- orthorhombic SrCaRh intermetallic (Cmce): r2SCAN ρλ along the worst axis 49.3 ×10⁻¹⁶ Ω m², spin polarization of the current -13 %
- monoclinic Fe5Pd2Pt5 intermetallic (C2/m): r2SCAN ρλ along the worst axis 19.7 ×10⁻¹⁶ Ω m², spin polarization of the current 64 %
- tetragonal FeSn4 intermetallic (I4/mmm): r2SCAN ρλ along the worst axis 23.3 ×10⁻¹⁶ Ω m², spin polarization of the current 49 %
- monoclinic MgPdAg intermetallic (Cm): r2SCAN ρλ along the worst axis 20.1 ×10⁻¹⁶ Ω m²
- tetragonal Ca2Au2Sn intermetallic (P4/mbm): r2SCAN ρλ along the worst axis 22.9 ×10⁻¹⁶ Ω m²
- tetragonal Li4MgPt2In intermetallic (P-4m2): r2SCAN ρλ along the worst axis 16.7 ×10⁻¹⁶ Ω m²
- tetragonal In2Li2Mg2NiPt (P-4m2): r2SCAN ρλ along the worst axis 11.3 ×10⁻¹⁶ Ω m²
- orthorhombic TaMo7 intermetallic (Cmmm): r2SCAN ρλ along the worst axis 7.79 ×10⁻¹⁶ Ω m²
- triclinic CoNiPd2 intermetallic (P-1): r2SCAN ρλ along the worst axis 12.5 ×10⁻¹⁶ Ω m², spin polarization of the current 55 %
- tetragonal Ba2Sr2Pt intermetallic (P4/mmm): r2SCAN ρλ along the worst axis 34.9 ×10⁻¹⁶ Ω m²
- tetragonal TmTi2Ga4 intermetallic (I4/mmm): r2SCAN ρλ along the worst axis 22.5 ×10⁻¹⁶ Ω m²
- rhombohedral rhodium indium lead sulfide Rh3InPbS2 (R-3m): r2SCAN ρλ along the worst axis 112 ×10⁻¹⁶ Ω m²
- tetragonal lanthanum molybdenum carbide La2MoC2 (P42/mnm): r2SCAN ρλ along the worst axis 132 ×10⁻¹⁶ Ω m²
- orthorhombic GeSbY (Cmcm): r2SCAN ρλ along the worst axis 74.3 ×10⁻¹⁶ Ω m²
- tetragonal Ca8SSb5 (I-4): r2SCAN+rVV10 ρλ along the worst axis 52.6 ×10⁻¹⁶ Ω m²
- trigonal manganese tantalum telluride MnTaTe4 (P-3m1): r2SCAN+rVV10 ρλ along the worst axis 125 ×10⁻¹⁶ Ω m², spin polarization of the current -9 %